{"compound": "lithium fluorosulfate", "space_group": "No. 12", "method": "r2SCAN+rVV10", "lowest optical phonon frequency [cm^-1]": 21, "highest zone-centre phonon wavenumber with the longitudinal-optical (LO) correction [cm^-1]": 1413, "frequency of Li vibrating in phase with its periodic images [cm^-1]": 409}
{"compound": "Na1 Sc1 Se3 Zn1", "space_group": "No. 62", "method": "r2SCAN+rVV10", "lowest optical phonon frequency [cm^-1]": 14, "highest zone-centre phonon wavenumber with the longitudinal-optical (LO) correction [cm^-1]": 299, "total width of the hyperbolic bands [cm^-1]": 165, "lowest IR-active phonon frequency [cm^-1]": 62}
{"compound": "Li1 S8 Sb5", "space_group": "No. 2", "method": "r2SCAN+rVV10", "lowest optical phonon frequency [cm^-1]": 33, "highest zone-centre phonon wavenumber with the longitudinal-optical (LO) correction [cm^-1]": 407}
{"compound": "digallium trisulfide", "space_group": "No. 36", "method": "r2SCAN+rVV10", "lowest optical phonon frequency [cm^-1]": 75, "highest zone-centre phonon wavenumber with the longitudinal-optical (LO) correction [cm^-1]": 443, "total width of the hyperbolic bands [cm^-1]": 116}
{"compound": "Ba2 Hf1 Se2 Te2", "space_group": "No. 55", "method": "r2SCAN+rVV10", "lowest optical phonon frequency [cm^-1]": 31, "highest zone-centre phonon wavenumber with the longitudinal-optical (LO) correction [cm^-1]": 210}
{"compound": "Al2 Lu1 Zn2", "space_group": "No. 139", "method": "r²SCAN", "lowest optical phonon frequency [cm^-1]": 89, "ω_max(Γ) without LO-TO splitting [cm^-1]": 324, "vibrational frequency of Lu with all other atoms fixed [cm^-1]": 78}
{"compound": "As4 K1 Pd3", "space_group": "No. 191", "method": "r²SCAN", "lowest optical phonon frequency [cm^-1]": -49, "ω_max(Γ) without LO-TO splitting [cm^-1]": 306}
{"compound": "PbCl2-type BaBrCl", "space_group": "Pnma", "method": "r2SCAN+rVV10", "lowest optical phonon frequency [cm^-1]": 52, "highest zone-centre phonon wavenumber with the longitudinal-optical (LO) correction [cm^-1]": 224, "total width of the hyperbolic bands [cm^-1]": 88, "lowest IR-active phonon frequency [cm^-1]": 67}
{"compound": "NaLiCl2", "space_group": "I41/amd", "method": "r2SCAN+rVV10", "lowest optical phonon frequency [cm^-1]": 56, "lowest IR-active phonon frequency [cm^-1]": 56, "negative-permittivity bandwidth in the 30–330 cm⁻¹ range [cm^-1]": 55}
{"compound": "Y3Ni2Rh2Pb13", "space_group": "P4232", "method": "r²SCAN", "lowest optical phonon frequency [cm^-1]": 5, "ω_max(Γ) without LO-TO splitting [cm^-1]": 171, "frequency of Y vibrating in phase with its periodic images [cm^-1]": 75}
{"compound": "Co4 Li1 Si4 Sr1", "space_group": "No. 123", "method": "r²SCAN", "lowest optical phonon frequency [cm^-1]": 85, "ω_max(Γ) without LO-TO splitting [cm^-1]": 455, "RMS phonon frequency [cm^-1]": 286}
{"compound": "B2 Na1 Nb1 O6", "space_group": "No. 9", "method": "r2SCAN+rVV10", "lowest optical phonon frequency [cm^-1]": 77, "highest zone-centre phonon wavenumber with the longitudinal-optical (LO) correction [cm^-1]": 1487, "total width of the hyperbolic bands [cm^-1]": 756, "lowest IR-active phonon frequency [cm^-1]": 99}
{"compound": "Ge1 Pb7 S8", "space_group": "No. 198", "method": "r2SCAN+rVV10", "lowest optical phonon frequency [cm^-1]": 24, "highest zone-centre phonon wavenumber with the longitudinal-optical (LO) correction [cm^-1]": 288}
{"compound": "I1 In1 S4 Sb2", "space_group": "No. 12", "method": "r2SCAN+rVV10", "lowest optical phonon frequency [cm^-1]": 42, "highest zone-centre phonon wavenumber with the longitudinal-optical (LO) correction [cm^-1]": 298}
{"compound": "Ag1 Br4 K1 Na2", "space_group": "No. 123", "method": "r2SCAN+rVV10", "lowest optical phonon frequency [cm^-1]": 27, "highest zone-centre phonon wavenumber with the longitudinal-optical (LO) correction [cm^-1]": 222, "frequency of Ag vibrating in phase with its periodic images [cm^-1]": 34}
{"compound": "Cl1 O4 Ta1", "space_group": "No. 7", "method": "r2SCAN+rVV10", "lowest optical phonon frequency [cm^-1]": 68, "highest zone-centre phonon wavenumber with the longitudinal-optical (LO) correction [cm^-1]": 989, "total width of the hyperbolic bands [cm^-1]": 584, "lowest IR-active phonon frequency [cm^-1]": 68}
{"compound": "PdSi5P4", "space_group": "I-4", "method": "r2SCAN+rVV10", "lowest optical phonon frequency [cm^-1]": 119, "highest zone-centre phonon wavenumber with the longitudinal-optical (LO) correction [cm^-1]": 521}
{"compound": "NaMn2As2", "space_group": "I4/mmm", "method": "r²SCAN", "lowest optical phonon frequency [cm^-1]": 100, "ω_max(Γ) without LO-TO splitting [cm^-1]": 248, "frequency of Na vibrating in phase with its periodic images [cm^-1]": 107}
{"compound": "TiNiAs", "space_group": "Pnma", "method": "r²SCAN", "lowest optical phonon frequency [cm^-1]": 98, "ω_max(Γ) without LO-TO splitting [cm^-1]": 303, "RMS phonon frequency [cm^-1]": 211}
{"compound": "Cs1 I2 K5 O2", "space_group": "No. 123", "method": "r2SCAN+rVV10", "lowest optical phonon frequency [cm^-1]": 22, "highest zone-centre phonon wavenumber with the longitudinal-optical (LO) correction [cm^-1]": 304, "frequency of K vibrating in phase with its periodic images [cm^-1]": 112}
{"compound": "sodium zirconium oxide", "space_group": "No. 12", "method": "r2SCAN+rVV10", "lowest optical phonon frequency [cm^-1]": 119, "highest zone-centre phonon wavenumber with the longitudinal-optical (LO) correction [cm^-1]": 650, "frequency of Na vibrating in phase with its periodic images [cm^-1]": 231}
{"compound": "Mo1 O6 W1", "space_group": "No. 7", "method": "r2SCAN+rVV10", "lowest optical phonon frequency [cm^-1]": 58, "highest zone-centre phonon wavenumber with the longitudinal-optical (LO) correction [cm^-1]": 1046}
{"compound": "Pb3 Po2 Se1", "space_group": "No. 164", "method": "r2SCAN+rVV10", "lowest optical phonon frequency [cm^-1]": 21, "highest zone-centre phonon wavenumber with the longitudinal-optical (LO) correction [cm^-1]": 131}
{"compound": "Ca1 Sb2 Te4", "space_group": "No. 166", "method": "r2SCAN+rVV10", "lowest optical phonon frequency [cm^-1]": 32, "highest zone-centre phonon wavenumber with the longitudinal-optical (LO) correction [cm^-1]": 226}